* half-Heusler TiCoSn: r2SCAN+D4 cell volume (12 atoms) 207.0 Å³
* CaTb2Se4 (Pnma): r2SCAN+rVV10 cell volume V 747.0 Å³, number of atoms in the cell 28, volume per atom 26.68 Å³
* CoMnO(PO4) (C2/c): r2SCAN cell volume (Z = 4) 348.2 Å³, volume per atom 10.88 Å³
* Ag2ZnSiSe2Te2 (C2): PET-OMAD-S+D3(BJ) (machine-learned potential) unit cell volume (16 atoms) 402.9 Å³
* CuZn2AlTe4 (I-42m): r2SCAN+rVV10 unit-cell volume 441.0 Å³, number of formula units Z 2, volume per atom 27.56 Å³
* Cs2Mn4Sb3H (Amm2): r2SCAN+rVV10 conventional cell volume 589.4 Å³, number of atoms in the cell 20
* As2S3 (arsenious sulfide) (P63cm): r2SCAN+rVV10 unit cell volume (Z = 2) 256.5 Å³
* Ca4ZnSn2 (R-3m): r2SCAN unit-cell volume (hexagonal axes, 21 atoms) 642.8 Å³
* As2Te3 (diarsenic tritelluride) (Cc): rev-vdW-DF2 cell volume V (Z = 4) 594.4 Å³
* GeSiCSn (P3m1): rev-vdW-DF2 conventional cell volume (Z = 3) 231.2 Å³
* AlGaZnO4 (Imma): PBEsol unit cell volume (Z = 4) 277.4 Å³
* MoGeSi (I4mm): PET-OMAD-S (machine-learned potential) unit-cell volume (6 atoms) 84.18 Å³
* LuCu6Ta7O22 (C2): PBEsol cell volume V (72 atoms) 849.6 Å³, volume per atom 11.80 Å³
* Ta5Re6Si (Cmmm): r2SCAN conventional cell volume (Z = 2) 378.4 Å³
* Lu2FeAl3 (R-3m): r2SCAN unit cell volume (hexagonal axes, 18 atoms) 329.0 Å³
* monoclinic barium bismuth oxide (C2/m): PBE unit cell volume (20 atoms) 341.4 Å³, volume per atom 17.07 Å³